Calculated properties

| Formula | Symmetry | System | Functional | Average electron effective mass [m₀] | experiment |
|---|---|---|---|---|---|
| ClCoSe | P2$_1$/m | - | r²SCAN+rVV10 | 0.81 | - |
| ordered Si$_{0.3}$Ge$_{0.7}$ | R3m | - | DFT-LDA | 0.26 | - |
| NpO$_6$PbPd | P$\bar{3}$1c | - | r2SCAN meta-GGA | 3.70 | - |
| CoN$_6$O$_{12}$Tl$_3$ | Fm$\bar{3}$ | - | r²SCAN+U | 2.20 | - |
| LiMgNaO$_2$ | P3m1 | - | r2SCAN meta-GGA | 0.42 | - |
| Ca$_2$O$_3$Zn | Cmc2$_1$ | - | r2SCAN meta-GGA | 0.43 | - |
| Bi$_2$EuIO$_4$ | P4/mmm | - | r2SCAN meta-GGA | 19.00 | - |
| KLiPtBr6 | P312 | - | r²SCAN+rVV10 | 4.20 | - |
| Mg$_2$O$_7$P$_2$ | P2$_1$/c | fixed Fe$_2$P$_2$O$_7$ cell | DFT (PBEsol) | 0.45 | - |
| K$_3$PbSe$_3$ | C2/m | - | TASK | 0.64 | - |
| MnPS$_4$ | P$\bar{1}$ | - | r²SCAN+rVV10 | 0.83 | - |
| Ca$_2$O$_6$PtSn | P2$_1$/c | - | r2SCAN meta-GGA | 1.50 | - |
| GaSe | C2/m | - | r²SCAN+rVV10 | 0.24 | GaSe (phase not stated): electron mass = 0.3 m_e (along c, direct-gap conduction band minimum) |
| GeNaO$_5$Sb | C2/c | - | r2SCAN meta-GGA | 0.38 | - |
| BaBrSeTl | R$\bar{3}$m | - | r²SCAN+rVV10 | 1.10 | - |
| La$_2$O$_5$S$_2$Zr$_2$ | I4/mmm | - | r2SCAN meta-GGA | 0.70 | - |